DFT results

Within DFT-r2SCAN, ordered Mg0.5Zn0.5 (Pm-3m) is found to have a dNN(Mg–Zn) of 2.83 angstrom. Within DFT-r2SCAN, Co2LaSi2Zr (P-3m1) is found to have a minimum optical phonon frequency ω_min at the Γ point (imaginary modes negative) of 86.46 1/cm.